* SrMgCu10 in Pmmm: r2SCAN imaginary dielectric function ε_2 (interband only) at 3 eV 7.7, imaginary dielectric function ε_2 (interband only) at 5 eV 4.0
* FeCoP6 in No. 12: r2SCAN ρ × λ (worst axis) 347 ×10⁻¹⁶ Ω m²
* HgCd4S5 in No. 160: r2SCAN+rVV10 n(Hg 5d) per atom summed over filled states 10, centroid of the occupied Hg 5d PDOS (E_VBM = 0) -6.21 eV, n(Cd 4d) per atom summed over filled states 10, centroid of the occupied Cd 4d PDOS (E_VBM = 0) -7.82 eV, n(S 3p) per atom summed over filled states 5.2, centroid of the occupied S 3p PDOS (E_VBM = 0) -2.29 eV
* Hg4Se3S in No. 38: Stillinger-Weber (force field) softest optical mode frequency at q = 0 (negative if unstable) 19.60 1/cm